DFT results

1. Nb$_3$WMn$_4$ (space group Pmmm, No. 47): DFT-r2SCAN volume 13.9 Å³ per atom
2. LiSr$_2$CuO$_4$ (space group P4/mmm, No. 123), on the lattice of LiSr2AgO4: HSE03+SOC lowest optical phonon at the zone centre (negative if imaginary) -75.58 cm⁻¹
3. Ra$_2$SrCaBr$_8$ (space group C2/m, No. 12), +3% uniaxial strain along [010], other dimensions held: DFT-HSE06 calculated smallest direct gap 5.189 eV, energy relative to the unstrained cell 3.355 meV/atom, uniaxial stress, positive in tension 0.947 GPa
4. Cr$_2$Rh$_6$Pt (space group C2/m, No. 12): DFT-r2SCAN nearest neighbours (Cr–Rh) 2.66 Å, nearest neighbours (Rh–Rh) 2.66 Å, nearest neighbours (Rh–Pt) 2.69 Å
5. CsEuZnO3 (space group Cmcm): DFT-r2SCAN electrons per atom (filled shells, Cs 5p) 5.9, band centre from the valence band top (filled shells, Cs 5p) -8.29 eV, electrons per atom (filled shells, Eu 5d) 1.3, band centre from the valence band top (filled shells, Eu 5d) -3.23 eV, electrons per atom (filled shells, Eu 4f) 6.3, band centre from the valence band top (filled shells, Eu 4f) -1.06 eV
6. CaRh$_2$Si (space group P6$_3$/mmc, No. 194): DFT-r2SCAN unscreened plasma energy of free electrons 3.63 eV, least unscreened plasma energy over polarisations 2.42 eV, lowest plasmon 12.10 eV, plasmonic quality −ε1/ε2 at 633 nm 0.26, sunlight absorbed by an opaque piece 38 %, daylight through a 10 nm film 25 %
7. 2H β-GaSe, niobium replacing gallium (Nb$_\text{Ga}$), 1 in 16: rev-vdW-DF2 net spin moment of the cell 2 μB, largest spin moment on one atom 1.191 μB
8. Cs$_2$SnF$_6$ (space group P$\bar{3}$m1, No. 164), (0001) slab: DFT-r2SCAN surface energy 0.14 J/m²